Calculated properties

CuSbF5 (space group C2/c) by r²SCAN+U+rVV10 -> fluorine 2p occupation number per atom 5.7, mean energy of the filled fluorine 2p states measured from the valence band edge -3.34 eV
Cu3SbSe3 (space group Pnma), interstitial Se by DD-RSH-CAM -> trap level Et − Ev (+/0) 0.43 eV, trap depth Ec − Et (+/0) 1.15 eV
GeO(SO4) (space group C2/c) by evGW0 -> calculated bandgap energy 7.13 eV
Au2CaSrP2 (space group P-3m1) by HSE06 -> calculated Eg (with SOC) 0.00 eV
Co35NbY12B24 (space group Cmmm) by r2SCAN (remark: the magnetic order is undecided) -> total magnetic moment per atom 0.01 μB/atom
Al3InB2As6 (space group P3m1) by r2SCAN (remark: without LO-TO splitting) -> highest phonon wavenumber at q = 0 (without LO–TO splitting) 625 1/cm
AcLiAsH (space group P4/nmm) by r²SCAN shifted to the HSE06 gap -> calculated excess of the optical onset over the energy gap 0.35 eV, lowest photon energy with direct absorption coefficient α_dir ≥ 10 μm⁻¹ 2.14 eV, absorption coefficient at 589 nm from direct transitions 6.1 per μm, maximum theoretical PV efficiency for a 0.5-micrometer-thick absorber (direct absorption only) 21.1 %
RhLaGe2 (space group Cmcm) by anisotropic Eliashberg theory in r²SCAN -> anisotropic Eliashberg Tc with the r2SCAN functional (incl. SOC correction, if any) 1.8 K